Calculated properties

| Compound | Space group | Functional | Conventional cell volume (hexagonal axes) [Å³] | Number of formula units Z |
|---|---|---|---|---|
| La4Ti3O12 (lanthanum titanium oxide) | #155 | r²SCANh | 1407 | 6 |